La$_4$Se$_3$SO$_4$ in Cm was studied in PBEsol, where its energy of mixing ΔE$_{mix}$ (reference states: LaSO and LaSeO, both in space group Cmce) equals 3.930 meV per atom.